formula, space group, system, theory, result
ordered CuGaSe₀.₅S₁.₅, C2, n-type conduction, HSE06 + spin-orbit coupling, thermopower at 600 K for a doping level of 1e+18 cm⁻³ -365 uV/K; thermopower at 600 K for a doping level of 1e+19 cm⁻³ -180 uV/K; thermopower at 600 K for a doping level of 1e+20 cm⁻³ -57 uV/K
La₃CuSnSe₇, P6₃, hole carriers, r2SCAN + spin-orbit coupling, thermopower at 600 K for a doping level of 1e+18 cm⁻³ 638 uV/K; thermopower at 600 K for a doping level of 1e+19 cm⁻³ 440 uV/K; thermopower at 600 K for a doping level of 1e+20 cm⁻³ 247 uV/K; thermopower at 600 K for a doping level of 1e+21 cm⁻³ 74 uV/K